DFT results

2H-WSe2, Na substitutional on W
functional: DD-RSH-CAM
zero-phonon line energy E_ZPL for capture of a hole by the defect with charge -2: 0.97 eV
lattice reorganization energy λ (h⁺ capture, initial q = -2): 0.06 eV
photoluminescence peak energy for radiative recombination of a valence-band hole with the defect in charge state -2: 0.91 eV
FWHM at 300 K of the luminescence from hole capture by a centre of charge -2: 0.13 eV